crystal & symmetry & system & method & remark & result \\
\hline
Lu$_2$BaO$_4$ & Pnma & H$_{i}$ & DD-RSH-CAM & - & charge-state transition level (1+/1-) referenced to the VBM 4.72 eV; charge-state transition level (1+/1-) under the CBM 1.34 eV \\
Al$_3$HgIr$_4$ & P4/mmm & - & r2SCAN & - & calculated density 15.06 g cm⁻³; ⟨d$_{NN}$⟩ 2.626 Å; lattice constant a 4.277 Å; c lattice constant 6.333 Å; avg. 1NN shell distance (Al site) 2.725 Å \\
PdTa$_2$S$_6$ & C2/m & Ti$_{Ta}$ & r2SCAN+rVV10 with HSE06 band edges & - & charge-state transition level (0/1-) referenced to the VBM 0.01 eV; charge-state transition level (0/1-) under the CBM 0.29 eV \\
InWO4 & Cmmm & - & r2SCAN & the magnetic order is undecided & largest atomic magnetic moment 0.43 Bohr magnetons; μ_0M_s 0.16 T; energetic preference for ferromagnetism over the lowest-lying alternative ordering 0.0 meV per magnetic atom \\